PtPd in No. 187 | EAM (force field) | energy relative to the CuPt-type phase: 7.92 meV atom⁻¹